DFT results

| Crystal | Space group | Theory | Optical absorption per unit volume of a small spherical particle in water between 400 and 700 nm [μm²/μm³] | Optical absorption per unit volume of a small spherical particle in water between 700 and 1350 nm [μm²/μm³] |
|---|---|---|---|---|
| PuOs$_2$Si$_2$ | I4/mmm | DFT-r2SCAN | 15 | 5.7 |
| Rh$_2$PdGa$_2$ | P4/mbm | DFT-r2SCAN | 25 | 4.9 |
| Sr3Mg7Ag2 | R-3m | DFT-r2SCAN | 32 | 2.8 |
| Pd$_4$ZnAl$_3$ | R-3m | DFT-r2SCAN | 39 | 0.94 |